Simulation summary

r2SCAN gives the (0001) surface of HfTa3C2 (P3m1) a surface energy of 2.5 J/m2.